- CsTl₂Br₂Cl [I4/mmm]: r²SCAN+rVV10 energy above hull 46 meV/atom, cohesive energy 3.00 eV/atom, density 5.41 g/cm³, formation energy with spin-orbit coupling -1.313 eV/atom
- Li₃Nd₂(BO₃)₃ [P2₁/c]: r²SCAN (remark: 4f levels left out) energy above hull 0.0 meV/atom, density 4.61 g/cm³
- BiZnO₃ [P1̄]: r²SCAN energy above hull 70 meV/atom, cohesive energy 3.70 eV/atom, density 8.59 g/cm³, formation energy with spin-orbit coupling -1.152 eV/atom
- KNaLaNbO₅ [P4/nmm]: r²SCAN energy above hull 0.0 meV/atom, cohesive energy 5.87 eV/atom, density 4.47 g/cm³